First-principles data

Ti3Pt4 [I4/mmm] by HSE => conventional cell volume 221.1 Å³, number of atoms in the cell 14